Computed values

Calculations on BaSrBr₄ [Pmc2₁] with r2SCAN+rVV10 yield a volume of the conventional unit cell of 382.1 Å³ and a number of formula units Z of 2.

With DFT-PBEsol, we obtain for LiAgAlInS₄ [I-4] a volume of the conventional unit cell of 344.1 Å³ and a number of formula units Z of 2.

With DFT (r2SCAN), we obtain for Cu₂RuO₅ [P2/m] a volume of the conventional unit cell (Z = 2) of 163.7 Å³ and a volume per atom of 10.23 Å³.

With PET-OMAD-S (machine-learned potential), we obtain for RbAlAsH [P6₃mc] a volume of the conventional unit cell of 182.4 Å³ and a number of atoms in the cell of 8.

With DFT (r2SCAN), we obtain for FeCoGe₂ [P2₁] a volume of the conventional unit cell of 99.68 Å³, a number of atoms in the cell of 8 and a volume per atom of 12.46 Å³.

Calculations on Rb₄K₂Hg₂O [C2/m] with DFT (r2SCAN) yield a volume of the conventional unit cell (18 atoms) of 826.9 Å³.

Calculations on W2V2Se3Te5 [P3m1] with rev-vdW-DF2 yield a volume of the conventional unit cell of 280.0 Å³ and a number of formula units Z of 1.

Calculations on In₂TeO₆ [P4₂/mnm] with hybrid DFT (HSE06) yield a volume of the conventional unit cell (18 atoms) of 221.2 Å³.

Calculations on thortveitite (Sc₂Si₂O₇) [C2/m] with DFT (r2SCAN) yield a volume of the conventional unit cell of 253.0 Å³ and a number of atoms in the cell of 22.

With r2SCANh, we obtain for chalcopyrite MgSiP₂ a volume of the conventional unit cell of 332.2 Å³ and a number of atoms in the cell of 16.

With BEEF-vdW, we obtain for CuAl₂O₄ spinel a volume of the conventional unit cell (56 atoms) of 548.8 Å³.

With PET-OMAD-S (machine-learned potential), we obtain for ScZrZn₂ [Amm2] a volume of the conventional unit cell (8 atoms) of 145.9 Å³ and a volume per atom of 18.24 Å³.